Computed values

* tetragonal Ag₂MgSnS₄ in P4̄2m: a learned potential, harmonic, on a structure that the potential relaxed and DFT didn't first phononic band gap edge ratio from a machine-learned interatomic potential (upper/lower, 1 when there is no gap) 1.18, zero-point energy from a machine-learned potential 36.3 meV atom⁻¹, harmonic lattice entropy at 298 K from ML force field phonons 279.2 J/(mol K)
* hcp strontium (Sr) in P6₃/mmc: r2SCAN lowest optical phonon frequency at Γ (imaginary shown as negative) 41.52 cm⁻¹, average linear CTE at 300 K 18.35 ppm/K, α_⊥c(300 K) 18.39 ppm/K, linear expansion coefficient α_∥c at 300 K 18.27 ppm/K, Grüneisen constant γ at 300 K 0.894, heat capacity at 300 K under constant pressure 26.01 J/(mol K); vs measured: Sr (Fm-3m): linear thermal expansion coefficient = 22.5 10⁻⁶/K (298 K), linear thermal expansion coefficient = 23 10⁻⁶/K, Grüneisen parameter = 0.9; Sr (fcc, Fm-3m): linear thermal expansion coefficient = 23 10⁻⁶/K (293 K); Sr (α, Fm-3m): heat capacity = 26.4 J/(mol K) (300 K)
* orthorhombic CsLiLa₂S₄ in Cmcm, element: Li: r2SCAN+rVV10, harmonic upper-to-lower edge frequency ratio of the lowest phonon band gap (r2SCAN, 1 if no gap) 1.08, zero-point energy (r2SCAN) 33.7 meV atom⁻¹, vibrational entropy S_vib at 298 K (r2SCAN) 269.6 J/(mol K), centroid of the Li-projected phonon DOS calculated with r2SCAN 356 cm⁻¹, average force constant of the Li atoms from the r2SCAN meta-GGA 54 N/m, r2SCAN rms vibrational amplitude of Li per Cartesian direction at 0 K 0.0868 Å
* tetragonal V₂MnB₂ in P4/mbm: r2SCAN, harmonic vibrational entropy S_vib at 298 K (r2SCAN) 72.0 J/(mol K), highest q = 0 phonon frequency from the analytic part of the r2SCAN dynamical matrix 754 cm⁻¹, frequency of the leading phonon instability in r²SCAN (negative, 0 if no mode is unstable) 0 cm⁻¹, lowest Γ-point optical phonon frequency (r2SCAN, negative if imaginary) 199 cm⁻¹, phonon DOS centroid (r2SCAN) 416 cm⁻¹, zero-point energy (r2SCAN) 77.4 meV atom⁻¹
* tetragonal Ca₂Au₃InGe₄ in P4̄m2: r2SCAN energy above the hull (EAH) 96 meV atom⁻¹, cohesive energy 3.67 eV/atom, DOS at E_F 0.23 per eV per atom, bare electronic specific heat coefficient γ 5.5 mJ/(mol K²), crystal density 8.47 g/cc, heat of formation with spin-orbit effects included -0.447 eV/atom
* tetragonal V₃Cu₂ in I4/mmm: PBEsol+DMFT γ_el 12.100 mJ/(mol K²)
* rhombohedral Ir₃Co in R3̄m: PBEsol+DMFT γ_el 19.928 mJ/(mol K²)
* amorphous Hf65Mg18Al17 oxide: r2SCAN+rVV10 (remark: a learned potential made the glass) vibrational entropy at 300 K 2.25 k_B per atom, ZPE 71.7 meV atom⁻¹
* rhombohedral Cr₂MoMn in R3̄m: PBEsol+DMFT γ_el 23.940 mJ/(mol K²)
* monoclinic CsSb₂F₇ in C2/c: r2SCAN molar heat capacity at constant volume at 50 K 81 J/(mol K), molar heat capacity at constant volume at 100 K 138 J/(mol K), molar heat capacity at constant volume at 200 K 195 J/(mol K), molar heat capacity at constant volume at 298 K 220 J/(mol K), molar heat capacity at constant volume at 600 K 241 J/(mol K), molar heat capacity at constant volume at 1000 K 246 J/(mol K)
* monoclinic Ca₃MgAg₃ in C2/m: r2SCAN energy above the hull (EAH) 28 meV atom⁻¹, cohesive energy 2.63 eV/atom, DOS at E_F 0.52 per eV per atom, bare electronic specific heat coefficient γ 8.61 mJ/(mol K²), crystal density 4.21 g/cc
* rhombohedral Ru₃IrCo₃ in R3m: PBEsol+DMFT γ_el 43.561 mJ/(mol K²)